DFT results

[r2SCAN+rVV10 shifted to the HSE06 gap] Cs2Hg3Se4 (space group Ibam): computed offset of the absorption onset above the band gap = 0.18 eV, direct-transition absorption onset at α = 10 × 10⁴ cm⁻¹ = 3.18 eV, absorption coefficient at 589 nm from direct transitions = 0.00 per μm, ideal solar cell efficiency for a 0.5 μm thick absorber with direct absorption only = 13.7 %